N on Se's site in BaB2Se4 in Cc (site 4a at 0.31 0.05 0.79) was studied in HSE06 (remark: further charges may be stable), where its transition level above valence band (+1/0) equals 0.23 eV, its transition level below conduction band (+1/0) equals 2.69 eV, its transition level above valence band (0/-1) equals 0.78 eV and its transition level below conduction band (0/-1) equals 2.15 eV.
O vacancy in SrSc2O4 in Pnma (site 4c at 0.07 0.25 0.57) was studied in DD-RSH-CAM (remark: further charges may be stable), where its transition level above valence band (+2/+1) equals 3.88 eV, its transition level below conduction band (+2/+1) equals 2.65 eV, its transition level above valence band (+1/0) equals 4.99 eV and its transition level below conduction band (+1/0) equals 1.54 eV.
Within DD-RSH-CAM, Y_i in monoclinic lanthanum yttrium oxide (LaY7O12) in C2/c, #15 (remark: further charges may be stable) is found to have a transition level above valence band (-2/-3) of 6.54 eV and a transition level below conduction band (-2/-3) of 0.38 eV.
V_P in rhombohedral CdGa4P4S in R3m, #160 (3a position with (x, y, z) = (0, 0, 0.05)) was studied in r2SCAN with HSE06 band edges (remark: further charges may be stable), where its transition level above valence band (+3/+1) equals 0.20 eV, its transition level below conduction band (+3/+1) equals 2.17 eV, its transition level above valence band (+1/0) equals 1.16 eV, its transition level below conduction band (+1/0) equals 1.20 eV, its transition level above valence band (0/-1) equals 1.36 eV and its transition level below conduction band (0/-1) equals 1.00 eV.
H_i in trigonal copper scandium sulfide (CuScS2) in P3m1, #156 was studied in DD-RSH-CAM, where its transition level above valence band (+1/-1) equals 1.38 eV and its transition level below conduction band (+1/-1) equals 0.89 eV.
A Cd_Ga-Fe_Ga pair in gallium mononitride was studied in r²SCAN, where its transition level above valence band (+1/0) equals 0.04 eV and its transition level above valence band (0/-1) equals 0.69 eV.
Within PBE0, a F_O-N_O pair in hafnon (hafnium(IV) silicate) is found to have a transition level above valence band (+3/+2) of 1.13 eV, a transition level above valence band (+2/+1) of 1.41 eV and a transition level above valence band (+1/0) of 2.53 eV.
Within DD-RSH-CAM, v_Cd in rhombohedral CdInPSe in R3m, #160 (remark: further charges may be stable) is found to have a transition level above valence band (+2/-1) of 0.39 eV, a transition level below conduction band (+2/-1) of 1.17 eV, a transition level above valence band (-1/-2) of 1.07 eV and a transition level below conduction band (-1/-2) of 0.49 eV.
F_O in cubic barium gallium niobium oxide (Ba2GaNbO6) in Fm-3m, #225 was studied in HSE06 (remark: further charges may be stable), where its transition level above valence band (+1/0) equals 4.02 eV and its transition level below conduction band (+1/0) equals 0.79 eV.
Within HSE06, Cu_Si in orthorhombic Cu2HgSiS4 in Pmn21, #31 (remark: further charges may be stable) is found to have a transition level above valence band (-1/-2) of 0.88 eV and a transition level below conduction band (-1/-2) of 0.75 eV.
Fe on Zn's site in Zn2Ge2AsP3 in C2 was studied in HSE06, where its transition level above valence band (0/-1) equals 1.30 eV and its transition level below conduction band (0/-1) equals 0.50 eV.
Within HSE06, Ta_i in rhombohedral silver tantalum oxide (Ag2Ta4O11) in R-3c, #167 (remark: further charges may be stable) is found to have a transition level above valence band (+5/+4) of 2.75 eV, a transition level below conduction band (+5/+4) of 1.38 eV, a transition level above valence band (+4/+3) of 2.97 eV, a transition level below conduction band (+4/+3) of 1.16 eV, a transition level above valence band (+3/+2) of 3.57 eV and a transition level below conduction band (+3/+2) of 0.56 eV.
Within r2SCAN with HSE06 band edges, Ga on P's site in Ca3Ga2P4 in C2/c (site 8f at 0.11 0.33 0.48) is found to have a transition level above valence band (+2/+1) of 0.00 eV, a transition level below conduction band (+2/+1) of 1.68 eV, a transition level above valence band (+1/0) of 0.21 eV, a transition level below conduction band (+1/0) of 1.47 eV, a transition level above valence band (0/-1) of 0.47 eV and a transition level below conduction band (0/-1) of 1.21 eV.
Within HSE06, N on O's site in UO2Cl2 in Pnma (site 4c at 0.33 0.25 0.29) is found to have a transition level above valence band (+3/+2) of 0.05 eV, a transition level below conduction band (+3/+2) of 3.38 eV, a transition level above valence band (0/-1) of 0.85 eV and a transition level below conduction band (0/-1) of 2.58 eV.
Within r²SCAN, a C_O-Ta_Hf pair in m-hafnium(IV) oxide (remark: the host may rearrange around C_O–Ta_Hf(+5); C_O–Ta_Hf(+5) may not be converged) is found to have a transition level above valence band (+5/+4) of 1.35 eV.
Within HSE06, a N_O-v_O pair in α-quartz germanium(IV) oxide in P3121, #152 (remark: N_O–v_O(+2) has rearranged away from the named sites; a lower state of N_O–v_O(+2) may be missing; N_O–v_O(+1) has rearranged away from the named sites) is found to have a transition level above valence band (+2/+1) of 0.92 eV and a transition level below conduction band (+2/+1) of 4.55 eV.
Within DD-RSH-CAM, N_O in monoclinic SrZn2(AsO4)2 in P21/c, #14 (4e Wyckoff site, (x, y, z) = (0.28, 0.63, 0.0)) is found to have a transition level above valence band (+1/0) of 3.15 eV, a transition level below conduction band (+1/0) of 4.55 eV, a transition level above valence band (0/-1) of 5.00 eV and a transition level below conduction band (0/-1) of 2.70 eV.
Within r²SCAN, a P_Si-v_Si pair in elemental silicon is found to have a transition level above valence band (+1/0) of 0.05 eV and a transition level above valence band (0/-1) of 0.58 eV.
V_W in hexagonal tungsten molybdenum selenide (WMoSe4) in P-6m2, #187 was studied in r2SCAN+rVV10 with HSE06 band edges, where its transition level above valence band (0/-1) equals 0.58 eV, its transition level below conduction band (0/-1) equals 0.84 eV, its transition level above valence band (-1/-2) equals 1.02 eV and its transition level below conduction band (-1/-2) equals 0.40 eV.
Within r2SCAN with HSE06 band edges, v_La in hexagonal lanthanum fluoroselenide in P63/mmc, #194 is found to have a transition level above valence band (+2/+1) of 0.10 eV, a transition level below conduction band (+2/+1) of 2.53 eV, a transition level above valence band (+1/-3) of 0.98 eV and a transition level below conduction band (+1/-3) of 1.65 eV.
Within HSE06, C_P in tetragonal In2AsP in I-42d, #122 is found to have a transition level above valence band (0/-1) of 0.03 eV and a transition level below conduction band (0/-1) of 0.88 eV.
Interstitial H in CaAgP in P-62m was studied in r2SCAN with HSE06 band edges, where its transition level above valence band (+1/0) equals 0.15 eV and its transition level below conduction band (+1/0) equals 0.01 eV.
Within HSE06, v_Se in triclinic DyPSe3S in P-1, #2 (2i Wyckoff site with reduced coordinates (0.07, 0.04, 0.73)) (remark: further charges may be stable; 4f levels left out) is found to have a transition level above valence band (+2/+1) of 0.14 eV, a transition level below conduction band (+2/+1) of 1.99 eV, a transition level above valence band (+1/0) of 0.47 eV and a transition level below conduction band (+1/0) of 1.65 eV.
Within HSE06, Cu_i in quartz (silicon(IV) oxide) in P3221, #154 (remark: the host may rearrange around Cu_i(-1)) is found to have a transition level above valence band (+1/-1) of 5.85 eV and a transition level below conduction band (+1/-1) of 1.93 eV.